LiTlMn2Br6 (C2/c)
functional: r2SCAN+U+rVV10
enthalpy of formation: -1.21 eV per atom